With DFT (r2SCAN), we obtain for tetragonal Pt3Pd12Ir (space group P4/mmm, tetragonal) an Ir 5d partial density of states at the Fermi level per eV per Ir atom of 2.42, a Pd 4d partial density of states at the Fermi level per eV per Pd atom of 1.34 and a Pt 5d partial density of states at the Fermi level per eV per Pt atom of 1.56.
Calculations on orthorhombic ZrBeBa2S5 (space group Cmc21, orthorhombic) with r2SCAN+rVV10 yield a mean atoms-in-molecules (AIM) charge on Ba of 1.48 e, a mean atoms-in-molecules (AIM) charge on Be of 1.67 e, a mean atoms-in-molecules (AIM) charge on Zr of 2.22 e and a mean atoms-in-molecules (AIM) charge on S of -1.37 e.
Calculations on tetragonal SnGa3Pd4Sr2 (space group P-4m2, tetragonal) with DFT (r2SCAN) yield a density of states at the Fermi level with spin-orbit coupling of 0.44 per eV per atom.
Calculations on tetragonal AuPdFe (space group I4mm, tetragonal) with DFT (r2SCAN) yield a density of electronic states at εF of 0.73 per eV per atom.
With r2SCAN shifted to the HSE06 gap, we obtain for Gd2W2O9 (space group Pbcn) a direct optical absorption onset E_onset at 1 μm⁻¹ of 4.16 eV, a calculated optical absorption onset relative to Eg of 0.41 eV, a direct optical absorption onset E_onset at 10 μm⁻¹ of 4.99 eV, an absorption coefficient at 589 nm from direct transitions of 0.00 per μm and an ideal solar cell efficiency for a 0.5 μm thick absorber with direct absorption only of 0.0 %.
With r2SCAN+rVV10, we obtain for orthorhombic ZnC4N6 (space group Pnma, orthorhombic) a calculated VBM–CBM gap of 5.13 eV.
With DFT (r2SCAN), we obtain for rhombohedral ordered Sr0.5Ca0.5O (space group R-3m, rhombohedral) a Pugh's ratio B/G of 1.53, a compressional wave velocity of 6.72 km/s, a vt of 3.97 km/s, a mean sound velocity vm of 4.40 km/s, a Debye temperature TD of 526 K and a minimum lattice thermal conductivity κ_min of 1.3 W/(m·K).
Calculations on Mg on Sc's site in SrSc2F8 (space group C2/m) with r2SCAN with HSE06 band edges yield a zero-phonon line for electron capture in charge state 0 of 6.63 eV, a mean phonon energy ħω for electron capture at q = 0 of 58 meV and a luminescence peak if a centre of charge 0 captures an electron radiatively of 4.45 eV.
With DFT (r2SCAN), we obtain for monoclinic B3AsO6 (space group C2, monoclinic) (remark: signs depend on the cell's orientation) a d34 of -40.5 pC/N and a d36 of 0.7 pC/N.
With hybrid DFT (HSE06), we obtain for TiSn2Se6 (space group C2/m) a calculated minimum vertical gap between the valence and conduction bands of 1.10 eV, a calculated electronic band gap Eg with SOC included of 0.53 eV and a calculated spin-orbit-corrected direct band-gap energy of 0.97 eV.
Calculations on monoclinic NiMn2PdPt2Fe2 (space group C2/m, monoclinic) with DFT (PBEsol) yield a net magnetization of 1.66 μB/atom.
With DFT (r2SCAN), we obtain for monoclinic K2VO6P (space group P21/c, monoclinic) an energy above the hull (EAH) of 0.0 meV per atom, a cohesive energy Ec of 5.19 eV per atom and a calculated density of 2.63 g/cm³.
With r2SCAN+U+rVV10, we obtain for monoclinic MnSrRbCl5 (space group C2/c, monoclinic) a net magnetization of 0.62 μB/atom.
Calculations on rhombohedral Co2Pr5B6 (space group R-3m, rhombohedral) with DFT (r2SCAN) yield a number of electrons per f.u. not assigned to any atom of 0.21.
Calculations on PbHg3Te4 (space group Amm2) (Imm2 order) with hybrid DFT (HSE06) (remark: doubtful: it includes the strain energy of another functional's geometry) yield a ΔHf of -0.22 eV per atom.
With DFT (r2SCAN), we obtain for orthorhombic NiCo3 (space group Pmmn, orthorhombic) a ratio of absorption cross-section to particle volume for a small sphere suspended in water at wavelengths of 400 to 700 nm of 10 μm²/μm³ and a ratio of absorption cross-section to particle volume for a small sphere suspended in water at wavelengths of 700 to 1350 nm of 3.6 μm²/μm³.
With hybrid DFT (HSE06), we obtain for monoclinic PaGaHgO5 (space group C2/c, monoclinic) a calculated minimum vertical gap between the valence and conduction bands of 3.86 eV, a calculated electronic band gap Eg with SOC included of 3.63 eV and a calculated spin-orbit-corrected direct band-gap energy of 3.77 eV.
Calculations on a Sb antisite on the Ga site in CuAu-ordered GaSb0.5As0.5 (growth conditions giving the lowest defect formation energy) with r2SCAN+rVV10 with HSE06 band edges (remark: further charges may be stable) yield a formation energy (EF = Eg/2) of 1.55 eV.
With DFT (r2SCAN), we obtain for monoclinic AuAsO2 (space group P21/m, monoclinic) (+0.8% biaxial strain parallel to (001)) a direction-averaged n(0) of 2.495.
Calculations on hexagonal In2Ni3Ge (space group P6/mmm, hexagonal) (-2.4% biaxial strain parallel to (11-20)) with PET-MAD-S 1.6 (machine-learned potential) yield a min. optical phonon freq. at Γ (imag. as negative) of 46.47 1/cm.
With EAM (force field), we obtain for Co3AgCu4 (space group P2/m) a min. optical phonon freq. at Γ (imag. as negative) of 75.06 1/cm.
With DFT (r2SCAN), we obtain for trigonal In2S (space group P-3m1, trigonal) a mean atomic volume of 25.5 Å³/atom.
Calculations on triclinic Al2Si4O12 (space group P-1, triclinic) with r2SCAN+rVV10 yield a mean atomic volume of 11.9 Å³/atom.
Calculations on triclinic SrH4P2O6 (space group P-1, triclinic) with r2SCAN and r2SCAN+rVV10 yield a clamped-ion dielectric permittivity ε(∞) of 2.52, an ε_ionic of 2.77, an index of refraction of 1.59, a birefringence Δn of 0.064, a normal-incidence reflectivity from ε∞ of 0.051 and an electronic part of the polarisability (αel) of 11.7 Å³ per formula unit.